Computed values

compound; space group; method; result
cubic BaSnO₃; -; GGA-PBEsol; "cell volume 70.18 Å³; number of formula units Z 1; volume per atom 14.04 Å³"
IrBe2Al; Fm-3m; r²SCAN; "volume of the unit cell 175.4 Å³; number of atoms in the cell 16"
Co2PdSi2; P4/mbm; PET-OMat-S (machine-learned potential); unit cell volume (10 atoms) 118.7 Å³
ScHfSnN (scandium hafnium tin nitride); P3̄m1; rev-vdW-DF2; "unit cell volume 133.3 Å³; number of formula units Z 2; volume per atom 16.66 Å³"
La₈PdZn₂ intermetallic; C2/m; r²SCAN; volume of the conventional unit cell (22 atoms) 676.5 Å³
Zn₂Sn₂AsP₃; C2; r²SCAN; "volume of the unit cell 371.7 Å³; number of formula units Z 2"
HfIrGe (hafnium iridium germanide); Pnma; r²SCAN; "conventional cell volume 197.2 Å³; number of atoms in the cell 12; volume per atom 16.43 Å³"
c-Zr₃N₄; I4̄3d; PBE0; "cell volume (Z = 4) 306.3 Å³; volume per atom 10.94 Å³"
Ba3Au4In2; C2/m; r²SCAN; "volume of the conventional unit cell 531.6 Å³; number of formula units Z 2"
CuAu-ordered Ga₀.₅Al₀.₅As; -; HSEsol; "unit cell volume 89.64 Å³; number of atoms in the cell 4"
PdCo₂Ge₂ (palladium cobalt germanide); P4/mbm; r²SCAN; "unit cell volume 126.7 Å³; number of atoms in the cell 10"
Mg₂HgZnSeTe₃; Pmm2; PET-OMat-S (machine-learned potential); "unit cell volume 256.6 Å³; number of formula units Z 1"
La₃SbS₆; P6₃; r²SCAN; unit cell volume (Z = 2) 557.0 Å³
epsilon-HfH₂; I4/mmm; r²SCAN; volume of the unit cell (Z = 2) 51.72 Å³
Sc₂Co₃Ir intermetallic; R3̄m; GGA-PBEsol; "conventional cell volume (hexagonal axes) 246.1 Å³; number of atoms in the cell 18"
Ba₃As₂ (barium arsenide); P3̄m1; WC; "unit cell volume 184.1 Å³; number of atoms in the cell 5; volume per atom 36.81 Å³"
Al2PSb; P4/mmm; WC; "unit cell volume 79.21 Å³; number of atoms in the cell 4"
tetragonal TlInSe₂; I4/mcm; r²SCAN; volume of the unit cell (Z = 4) 461.4 Å³
SnSi₃ (tin silicide); Pmn2₁; GGA-PBE; "volume of the conventional unit cell 190.6 Å³; number of formula units Z 2"
LiYZrON₂; Imm2; r2SCAN+rVV10; unit cell volume (Z = 2) 150.8 Å³
PtAu₃ intermetallic; C2/m; HISS; "cell volume V 134.6 Å³; number of atoms in the cell 8"
ReSTe; P63mc; rev-vdW-DF2; "volume of the conventional unit cell 124.0 Å³; number of formula units Z 2"
InSeF; C2/m; r2SCAN+D3(BJ); conventional cell volume (12 atoms) 254.2 Å³
WPtPd; Imm2; EAM (force field); "unit cell volume 96.39 Å³; number of formula units Z 2"